{"compound": "wurtz-stannite Ag2CdGeS4", "method": "r²SCAN, quasi-harmonic to first order, at constant pressure, with the electrons' part, if any", "r2SCAN-calculated heat capacity Cp at 300 K [J/(mol K)]": 184.8}
{"compound": "Fe5Pd7", "space_group": "C2/m, no. 12", "method": "r²SCAN, quasi-harmonic to first order, at constant pressure, with the electrons' part, if any", "r2SCAN-calculated heat capacity Cp at 300 K [J/(mol K)]": 298}
{"compound": "BiCdO3", "space_group": "R3, no. 146", "method": "r²SCAN, quasi-harmonic to first order, at constant pressure, with the electrons' part, if any", "r2SCAN-calculated heat capacity Cp at 300 K [J/(mol K)]": 107.5}
{"compound": "Gd3InO6", "space_group": "R-3, no. 148", "method": "r²SCAN, quasi-harmonic to first order, at constant pressure, with the electrons' part, if any", "r2SCAN-calculated heat capacity Cp at 300 K [J/(mol K)]": 209}